First-principles data

## In5Se5Cl [P21/m]
r2SCAN+rVV10 results
ΔE_hull: 16 meV/atom
atomization energy per atom: 3.29 eV atom⁻¹
theoretical density: 5.75 g/cm3

## orthorhombic Ti2Ga3N5 [Imm2, No. 44]
HSE06 results
calculated energy gap: 0.00 eV

## rhombohedral Cd4ZnTe5 [R3m, No. 160]
r2SCAN+rVV10 and r2SCAN results
elastic stiffness constant C11: 66.3 GPa
elastic stiffness constant C12: 32.8 GPa
elastic stiffness constant C13: 30.2 GPa
elastic stiffness constant C33: 74.9 GPa
elastic stiffness constant C44: 12.7 GPa
elastic stiffness constant C14: -5.5 GPa

## tetragonal CaAc2O4 [I4/mmm, No. 139]
N12 results
V/N: 16.6 Å³/atom

## Mn4(C2O4)(PO4)2·2H2O [P21/c]
HSE06 results
calculated min. direct gap: 3.71 eV

## tetragonal Pd4Pt5Zn [P4/mmm, No. 123]
r²SCAN results
L*: 88
a*: 0.00
colour coordinate b*: 4
metric chroma C*_ab: 4

## In3GaP2Sb2 [Cm]
HSE06 results
remark: doubtful: the gap is so narrow that the bands may be inverted
hole eff. mass (directional harmonic avg.): 0.091 m₀

## rhombohedral Ca4RuO6 [R-3c, No. 167], -2.4% axial strain along [0001] at fixed cross-section
PBEsol+DMFT results
max. long-lived d moment (PM state): 1.663 Bohr magnetons
largest instantaneous d-shell magnetic moment: 2.034 Bohr magnetons

## monoclinic Sr4SnN4 (100) surface [C2/c, No. 15]
r²SCAN results
E_vac − E_VBM: 2.84 eV

## MoMnNi2 [I4/mmm]
r2SCAN+rVV10 results
remark: doubtful
total magnetic moment per atom: 0.54 Bohr magnetons per atom

## TaGa [Cmcm]
r²SCAN results
electron-phonon resistivity at 300 K: 21.5 micro-ohm cm

## zinc-blende ZnS, wavelength: 193
HSE06 with independent particles, at long wavelengths results
zero-frequency refractive index n(0) from HSE06 bands in the IPA: 2.23
static birefringence Δn (HSE06, IPA): 0.000
experiment: refractive index 2.26 (infrared ATR crystal); ZnS (wurtzite, P63mc): size of the birefringence 0.004 (single crystal, at 1400 nm)